Formula  Symmetry  Theory  Computed smallest direct band-gap energy E_g,dir [eV]
RbInAs  C2/m  r²SCAN+rVV10  0.94